First-principles data

Compound, Space group, Functional, Result
Cr2SO6, P42/mnm, PBE+U, magnetic moment per formula unit 0.00 μB
NaCaAu2P2, P-3m1, r²SCAN, total magnetic moment per formula unit 0.00 μB
triclinic Ni8Cu3ZnGa2Ge5, P1, r²SCAN, magnetic moment 0.00 μB per formula unit
α-dicobalt silicide, -, GGA-PBE, net magnetic moment per formula unit 0.60 μB